At the r2SCAN level, Sc6Ni5Pt in Cmmm shows a mean atoms-in-molecules (AIM) charge on Sc of 1.52 e, a mean atoms-in-molecules (AIM) charge on Ni of -1.41 e and a mean atoms-in-molecules (AIM) charge on Pt of -2.07 e.
According to r2SCAN, KNaTeF₆ in P312 has a valence-band hole effective mass within the ab plane of 14 mₑ and a hole effective mass along the c axis of 44 mₑ.